First-principles data

When Ag1 Pb1 (space group Pm-3m) is calculated with MACE-MPA-0 (machine-learned potential), the conventional cell volume (2 atoms) is 49.67 Å³ and the volume per atom is 24.83 Å³. We ran PBEsol on Al1 Ga1 P1 Sb1 (space group P3m1) and found that its conventional cell volume is 98.06 Å³, its number of formula units Z is 1 and its volume per atom is 24.52 Å³. We ran r2SCAN on Al2 Au2 Sr1 (space group P4/nmm) and found that its conventional cell volume (Z = 2) is 212.4 Å³ and its volume per atom is 21.24 Å³. When N5 Rb1 Zr4 (space group R-3m) is calculated with r2SCAN, the conventional cell volume (hexagonal axes, Z = 3) is 411.0 Å³.